Calculated properties

Q: What does r2SCAN+U+rVV10 give for triclinic C14H30CoN2O16 (space group P-1, No. 2)?
A: The energy above the convex hull is 98 meV atom⁻¹ and the D_calc is 1.77 g/cm3.

Task: estimate the vdW-DF2 result for orthorhombic sodium ferrite (space group Pna2_1, No. 33).
Answer: formation enthalpy -1.85 eV per atom
In the lab, it shows a formation enthalpy of -698.3 kJ/mol (orthorhombic, 298 K).